ensemble Monte Carlo (on r²SCAN's valleys corrected by HSE06, with an input set by hand) predicts that zircon-type scandium vanadate [I4$_{1}$/amd] (bands: hse06, direction: fastest, kelvin: 600, field: 100, length: 50, height: 0.3) (remark: with an input chosen by hand) has a drift velocity of electrons at 100 kV/cm and 600 K of 0.09 10⁷ cm/s, a mean energy of electrons at 100 kV/cm and 600 K of 0.131 eV, a mean velocity of electrons over their first 50 nm at 100 kV/cm and 600 K of 0.09 10⁷ cm/s and an electron mobility along the field by Monte Carlo at 600 K of 9 cm²/(V s).